Computed values

Crystal & Space group & Functional & Theoretical band gap [eV] \\
\hline
PbHfO4 & Cmmm & DD-r2SCANH with spin-orbit coupling & 3.10 \\